crystal & space group & functional & 450 nm reflectance [%] & 550 nm reflectance [%] & 633 nm reflectance [%] & 650 nm reflectance [%] \\
\hline
GdCoC$_2$ & Amm2, orthorhombic & r2SCAN & 43 & 40 & 37 & 37 \\
Ta$_3$CoB$_7$ & Cmcm, orthorhombic & r2SCAN & 55 & 60 & 60 & 61 \\
Ca6Au5As & Immm & r2SCAN & 44 & 55 & 54 & 56 \\
MgBi$_2$ & Cmcm, orthorhombic & r2SCAN+rVV10 & 67 & 74 & 76 & 76 \\